{"compound": "Ba2Sr2InGa3Al4", "space_group": "I4mm", "method": "MACE-MPA-0 (machine-learned potential)", "lowest zone-center optical phonon frequency (negative if imaginary) [cm⁻¹]": 58.14}
{"compound": "orthorhombic CuZn5", "space_group": "Amm2", "method": "DFT-r2SCAN", "shortest Cu–Zn bond length [Å]": 2.60, "NN Zn–Zn separation [Å]": 2.61}
{"compound": "tetragonal Au2InBi", "space_group": "P4/mmm", "method": "DFT-PBEsol", "remark": "without LO-TO splitting", "highest phonon wavenumber at q = 0 (without LO–TO splitting) [cm⁻¹]": 119}
{"compound": "cubic YTiZn4", "space_group": "F-43m", "method": "r2SCAN with spin–orbit coupling", "orbital magnetic moment of yttrium with spins along the a axis [μ_B]": -0.003, "orbital magnetic moment of titanium with spins along the a axis [μ_B]": -0.022}